We ran r2SCAN on YPd5Sn2 (space group Immm) and found that its K_0 is 126 GPa.